Simulation summary

DFT (r2SCAN) predicts that Ti$_3$Te$_3$S [P2$_1$/m] has a net spin moment μ$_S$ from a spin-orbit calculation of 0.96 μB per formula unit.
DFT (r2SCAN) predicts that HfBe [Cmcm] has a net spin moment μ$_S$ from a spin-orbit calculation of 0.29 μB per formula unit.
DFT (r2SCAN) predicts that Sc$_2$Sb [I4/mmm] has a net spin moment μ$_S$ from a spin-orbit calculation of 1.41 μB per formula unit.
r2SCAN+rVV10 gives CsUTe$_6$ [Pnma] a net spin moment μ$_S$ from a spin-orbit calculation of 1.91 μB per formula unit.
r2SCAN+rVV10 predicts that AuBa6N3 [P21/m, monoclinic] has a net spin moment μ$_S$ from a spin-orbit calculation of 0.29 μB per formula unit.
DFT (r2SCAN) predicts that Ba4Au [Cm] has a net spin moment μ$_S$ from a spin-orbit calculation of 0.15 μB per formula unit.
DFT (r2SCAN) predicts that Ta$_{12}$O$_{29}$(PO$_4$) [C2] has a net spin moment μ$_S$ from a spin-orbit calculation of 0.84 μB per formula unit.
DFT (r2SCAN) gives Y$_2$NiSb [Pnma] a net spin moment μ$_S$ from a spin-orbit calculation of 0.57 μB per formula unit.
r2SCAN+rVV10 predicts that Sr$_{11}$Bi$_{10}$ [I4/mmm] has a net spin moment μ$_S$ from a spin-orbit calculation of 0.00 μB per formula unit.
r2SCAN+rVV10 gives Ba6GaSb2 [P-62m] a net spin moment μ$_S$ from a spin-orbit calculation of 0.85 μB per formula unit.
DFT (r2SCAN) gives MgPd$_8$Pt$_2$ [C2/m] a net spin moment μ$_S$ from a spin-orbit calculation of 0.00 μB per formula unit.
r2SCAN+rVV10 predicts that Ba$_2$TeBr$_2$F [Ibam] has a net spin moment μ$_S$ from a spin-orbit calculation of 0.16 μB per formula unit.
DFT (r2SCAN) gives Sr$_2$LaNp$_3$N$_8$ [Cm] a net spin moment μ$_S$ from a spin-orbit calculation of 1.75 μB per formula unit.
DFT (r2SCAN) gives Sc$_6$PtBi$_2$ [P$\bar{6}$2m] a net spin moment μ$_S$ from a spin-orbit calculation of 4.22 μB per formula unit.